Crystal, Method, Remark, Vacuum WF of the gate electrode with the dielectric removed [eV]
"crystalline Nb3HfN4 gate on a-Al2O3, interfacial oxygen 7 nm⁻²", r2SCAN meta-GGA, a learned potential made the glass, 5.856